r²SCAN run on GdY₃RuI₅ (space group #134) finished: formation energy = -1.27 eV/atom